Simulation summary

When Pt2CoFe in P4/mmm, No. 123 (fixed MoCoPt2 cell) is calculated with GGA-PBEsol, the orbital moment of the most magnetic element is 0.073 μB.